Computed values

r2SCAN meta-GGA gives an orthorhombic RbW2O6(100) slab in Pmma (remark: on (100), next to W) a H2 dissociation barrier relative to the adsorbed molecule at the r2SCAN level of 0.17 eV, a r2SCAN E_act for surface dissociation of H2 (gas-phase initial state) of 0.09 eV and a r2SCAN transition-state energy for H2 dissociation of 0.09 eV.
r2SCAN meta-GGA predicts that a tetragonal Ca2MgIn8(113) slab in P4/mmm (remark: on (113), nearest to In) has a H2 dissociation barrier relative to the adsorbed molecule at the r2SCAN level of 0.66 eV, a r2SCAN E_act for surface dissociation of H2 (gas-phase initial state) of 0.573 eV, a r²SCAN co-adsorption energy of adjacent H2 fragments of 0.33 eV and a r2SCAN transition-state energy for H2 dissociation of 0.57 eV.